Simulation summary

1. amorphous O63.64La18.18Hf18.18, Mg substituting for La, mean over sites, Fermi level at the valence band's top, against hcp Mg and double hcp La: r2SCAN (remark: the same calculation in HSE06 failed its lab check; a learned potential made the glass) formation energy (charge 0) 5.01 eV, formation energy (charge -1) 5.23 eV
2. amorphous O66.67Te33.33, interstitial Cu atom, mean over sites, Fermi level at the valence band's top, against fcc Cu: r2SCAN (remark: the same calculation in HSE06 failed its lab check; a learned potential made the glass) formation energy (charge +3) -2.63 eV, formation energy (charge +2) -2.14 eV, formation energy (charge +1) -1.06 eV, formation energy (charge 0) 1.23 eV, formation energy (charge -1) 2.79 eV
3. amorphous Nb2O5, F on O's site, mean over sites, Fermi level at the valence band's top, against F2 molecules and O2 molecules: r2SCAN (remark: the same calculation in HSE06 failed its lab check; a learned potential made the glass) formation energy (charge +1) -3.28 eV, formation energy (charge 0) -0.17 eV, formation energy (charge -1) 2.95 eV
4. amorphous O60Al40, interstitial K atom, mean over sites, Fermi level at the valence band's top, against bcc K: r2SCAN (remark: the same calculation in HSE06 failed its lab check; a learned potential made the glass) formation energy (charge +1) -1.46 eV, formation energy (charge 0) 2.90 eV
5. amorphous O45.45Hf18.18Si18.18N18.18, interstitial Cl atom, mean over sites, Fermi level at the valence band's top, against Cl2 molecules: HSE06 (remark: this method failed its lab check in oxides; a learned potential made the glass) formation energy (charge +1) -0.61 eV, formation energy (charge 0) 0.82 eV, formation energy (charge -1) 2.03 eV
6. amorphous O66.67Si33.33, Zr substituting for Si, mean over sites, Fermi level at the valence band's top, against ω-Zr and Si: r2SCAN (remark: the same calculation in HSE06 failed its lab check; a learned potential made the glass) formation energy (charge 0) -0.84 eV, formation energy (charge -1) 5.32 eV